With MACE-MPA-0 (machine-learned potential), we obtain for LaRuAl3 in Pm-3m a longitudinal speed of sound in a polycrystal of 5.720 km/s, a transverse speed of sound in a polycrystal of 3.246 km/s and an elastic Debye temperature of 387.5 K.